Calculated properties

Q: What does PBEsol+SOC give for Pt5AgP [P4/mmm]?
A: The superconducting gap parameter Δ is 0.10 meV, the London magnetic penetration depth is 54 nm, the SC coherence length (ξ) is 500 nm, the electronic heat capacity coefficient renormalised by electron-phonon coupling is 20 mJ/(K² mol of formula units), the D(EF) including both spins is 0.83 per eV per atom and the ħω_p is 4.4 eV.

Task: estimate the PBEsol+SOC result for ZrI3 [P63/mcm].
Answer: superconducting gap parameter Δ 0.039 meV, relative width of the superconducting gap distribution 200 %, London magnetic penetration depth 110 nm, SC coherence length (ξ) 1400 nm, electronic heat capacity coefficient renormalised by electron-phonon coupling 7.0 mJ/(K² mol of formula units) and D(EF) including both spins 0.51 per eV per atom

Task: estimate the PBEsol+SOC result for C15 YIr2 [Fd-3m].
Answer: superconducting gap parameter Δ 0.57 meV, relative width of the superconducting gap distribution 53 %, London magnetic penetration depth 130 nm, SC coherence length (ξ) 35 nm, electronic heat capacity coefficient renormalised by electron-phonon coupling 13 mJ/(K² mol of formula units) and D(EF) including both spins 1.05 per eV per atom

Task: estimate the r2SCAN meta-GGA result for MoAs2 [C2/m].
Answer: superconducting gap parameter Δ 0.10 meV, London magnetic penetration depth 85 nm, SC coherence length (ξ) 580 nm, electronic heat capacity coefficient renormalised by electron-phonon coupling 3.2 mJ/(K² mol of formula units), D(EF) including both spins 0.31 per eV per atom and ħω_p 2.8 eV

Task: estimate the r2SCAN meta-GGA result for L12 YIn3.
Answer: superconducting gap parameter Δ 0.15 meV, London magnetic penetration depth 37 nm, SC coherence length (ξ) 830 nm, electronic heat capacity coefficient renormalised by electron-phonon coupling 7.4 mJ/(K² mol of formula units), D(EF) including both spins 0.52 per eV per atom and ħω_p 6.6 eV

Task: estimate the r2SCAN meta-GGA result for MgB [R-3m].
Answer: superconducting gap parameter Δ 0.14 meV, relative width of the superconducting gap distribution 330 %, London magnetic penetration depth 40 nm, SC coherence length (ξ) 860 nm, electronic heat capacity coefficient renormalised by electron-phonon coupling 1.5 mJ/(K² mol of formula units) and D(EF) including both spins 0.23 per eV per atom

Task: estimate the r2SCAN meta-GGA result for LaZn3Ge [Cmcm].
Answer: superconducting gap parameter Δ 0.022 meV, London magnetic penetration depth 50 nm, SC coherence length (ξ) 5100 nm, electronic heat capacity coefficient renormalised by electron-phonon coupling 4.7 mJ/(K² mol of formula units), D(EF) including both spins 0.29 per eV per atom and ħω_p 4.6 eV

Task: estimate the r2SCAN meta-GGA result for Li2CdSn [Fm-3m].
Answer: superconducting gap parameter Δ 0.49 meV, relative width of the superconducting gap distribution 52 %, London magnetic penetration depth 42 nm, SC coherence length (ξ) 230 nm, electronic heat capacity coefficient renormalised by electron-phonon coupling 5.1 mJ/(K² mol of formula units) and D(EF) including both spins 0.28 per eV per atom